{"compound": "V₂BaKO₆", "space_group": "Fm-3m, No. 225", "method": "PBEsol", "cell volume V [Å³]": 452.2, "number of atoms in the cell": 40, "volume per atom [Å³]": 11.30}
{"compound": "La2NiZnC", "space_group": "P4/mmm", "method": "PBEsol", "cell volume V [Å³]": 101.9, "number of formula units Z": 1, "volume per atom [Å³]": 20.37}
{"compound": "NbSiCSn", "space_group": "Cm, No. 8", "method": "PET-OMat-S (machine-learned potential)", "cell volume V (Z = 6) [Å³]": 398.5, "volume per atom [Å³]": 16.61}
{"compound": "TaNbCo6", "space_group": "P4/mmm", "method": "MACE-MPA-0 (machine-learned potential)", "cell volume V [Å³]": 97.44, "number of atoms in the cell": 8}
{"compound": "NaYZr2O6", "space_group": "Pmm2", "method": "PBEsol", "cell volume V [Å³]": 146.1, "number of formula units Z": 1}
{"compound": "Ta₃CP₂", "space_group": "R32, No. 155", "method": "PBEsol", "cell volume V (hexagonal axes) [Å³]": 255.1, "number of atoms in the cell": 18}
{"compound": "ZnCd₃Li₄P₄", "space_group": "P-4m2, No. 115", "method": "r2SCAN", "cell volume V (12 atoms) [Å³]": 215.8, "volume per atom [Å³]": 17.98}
{"compound": "MgSc3Ru2", "space_group": "P4/mmm", "method": "r2SCAN+D3(BJ)-ATM", "cell volume V [Å³]": 111.9, "number of atoms in the cell": 6}
{"compound": "NaCl", "space_group": "P63/mmc", "method": "r2SCAN", "cell volume V (Z = 2) [Å³]": 107.6}
{"compound": "1T-TiTe₂", "method": "PBE+D3(BJ)", "cell volume V (Z = 1) [Å³]": 75.37}
{"compound": "Zn₂MgSiO₅", "space_group": "P4/nmm, No. 129", "method": "rigid-ion Morse (force field)", "cell volume V [Å³]": 188.9, "number of atoms in the cell": 18, "volume per atom [Å³]": 10.49}
{"compound": "PaRb₂CsCl₈", "space_group": "P2/m, No. 10", "method": "r2SCAN+rVV10", "cell volume V [Å³]": 420.2, "number of formula units Z": 1}
{"compound": "tetragonal SrC₂", "method": "PBEsol", "cell volume V (6 atoms) [Å³]": 110.5}
{"compound": "WNbTaSi₆", "space_group": "P2, No. 3", "method": "PET-MAD-S 1.6 (machine-learned potential)", "cell volume V (9 atoms) [Å³]": 125.6, "volume per atom [Å³]": 13.96}
{"compound": "monoclinic CoNa₂SiO₄", "method": "PBE", "cell volume V (16 atoms) [Å³]": 207.8}
{"compound": "BiScTe₃", "space_group": "R3m, No. 160", "method": "PET-OMAD-S+D3(BJ) (machine-learned potential)", "cell volume V (hexagonal axes) [Å³]": 433.4, "number of formula units Z": 3, "volume per atom [Å³]": 28.89}